First-principles data

At the HSE06 level, ordered MgS$_{0.125}$Se$_{0.875}$ [P3m1] (-3% biaxial strain parallel to (0001)) shows a m$_{e}$* of 0.22 mₑ.